Q: What does DFT-r2SCAN give for Mg5I2O12 (P1, No. 1)?
A: The I 5p orbital occupancy per atom is 1.4, the mean energy of the filled iodine 5p states measured from the valence band edge is -6.07 eV, the O 2p orbital occupancy per atom is 5.2 and the mean energy of the filled oxygen 2p states measured from the valence band edge is -2.23 eV.

Task: estimate the r2SCAN+U result for ZnNiVO4 (Imma, No. 74).
Answer: O 2p orbital occupancy per atom 5.1 and mean energy of the filled oxygen 2p states measured from the valence band edge -3.87 eV

Q: What does DFT-r2SCAN give for Ca2Ni4AsP3 (P-4m2, No. 115)?
A: The P 3p orbital occupancy per atom is 4.1 and the EF-referenced center of mass of the occupied P 3p partial DOS is -4.25 eV.

Task: estimate the DFT-r2SCAN result for La3Ir2CuIn3 (P-62m).
Answer: Cu 3d orbital occupancy per atom 9.7, EF-referenced center of mass of the occupied Cu 3d partial DOS -3.20 eV, In 5s orbital occupancy per atom 1.2, EF-referenced center of mass of the occupied In 5s partial DOS -5.69 eV, In 5p orbital occupancy per atom 2.1 and EF-referenced center of mass of the occupied In 5p partial DOS -2.55 eV

Task: estimate the r2SCAN+rVV10 result for C9H13CuIN9S3 (P-1, No. 2).
Answer: Cu 3d orbital occupancy per atom 9.7, mean energy of the filled copper 3d states measured from the valence band edge -1.08 eV, C 2p orbital occupancy per atom 2.4, mean energy of the filled carbon 2p states measured from the valence band edge -6.67 eV, N 2p orbital occupancy per atom 3.0 and mean energy of the filled nitrogen 2p states measured from the valence band edge -6.00 eV

Task: estimate the DFT-r2SCAN result for Ba2Cu2CoO2S2 (I4/mmm, No. 139).
Answer: O 2p orbital occupancy per atom 5.2, mean energy of the filled oxygen 2p states measured from the valence band edge -3.65 eV, S 3p orbital occupancy per atom 5.1 and mean energy of the filled sulfur 3p states measured from the valence band edge -3.76 eV

Q: What does r2SCAN+rVV10 give for Ag(C2H6N2S)(CN) (P-1, No. 2)?
A: The Ag 4d orbital occupancy per atom is 9.8, the mean energy of the filled silver 4d states measured from the valence band edge is -3.05 eV, the C 2p orbital occupancy per atom is 2.5, the mean energy of the filled carbon 2p states measured from the valence band edge is -5.45 eV, the N 2p orbital occupancy per atom is 3.7 and the mean energy of the filled nitrogen 2p states measured from the valence band edge is -5.24 eV.

Q: What does r2SCAN+rVV10 give for Cs2KGaAs2 (Ibam, No. 72)?
A: The Cs 5p orbital occupancy per atom is 5.9, the mean energy of the filled cesium 5p states measured from the valence band edge is -9.65 eV, the K 3p orbital occupancy per atom is 6.0, the mean energy of the filled potassium 3p states measured from the valence band edge is -14.76 eV, the Ga 4s orbital occupancy per atom is 1.1 and the mean energy of the filled gallium 4s states measured from the valence band edge is -6.05 eV.